Calculated properties

We ran r2SCAN on AgP3 (space group I-42d) and found that its unit cell volume (Z = 4) is 311.7 Å³ and its volume per atom is 19.48 Å³. When K3AgSn3Se8 (space group P4/nbm) is calculated with r2SCAN, the unit cell volume (30 atoms) is 914.1 Å³ and the volume per atom is 30.47 Å³. When YbHg2P2 (space group P-3m1) is calculated with mBEEF, the unit cell volume (Z = 1) is 111.6 Å³. We ran r2SCAN on HgZn2Te3 (space group Cc) and found that its conventional cell volume (Z = 4) is 734.6 Å³. When AlB2-type CaSi2 (space group P6/mmm) is calculated with PBEsol, the volume of the unit cell is 59.46 Å³ and the number of atoms in the cell is 3. When ScGa4AlN6 (space group P3m1) is calculated with PBEsol, the unit cell volume (12 atoms) is 140.1 Å³ and the volume per atom is 11.68 Å³. When Ti2Re4Fe7 (space group R-3m) is calculated with LDA, the unit cell volume (hexagonal axes) is 462.9 Å³ and the number of formula units Z is 3. We ran r2SCAN+D3(BJ) on NaScH4 (space group Cmcm) and found that its cell volume (Z = 4) is 269.0 Å³.